DFT results

compound  symmetry  functional  result
CaCdIP  P63mc  r²SCAN  volumetric mass density 4.39 g cm⁻³; decomposition energy ΔEd (compound minus competing phases) 69 meV atom⁻¹; cohesion energy 3.03 eV/atom
Na2NbO6Ta  Fm-3m  MACE-MPA-0 (machine-learned potential)  K0 183 GPa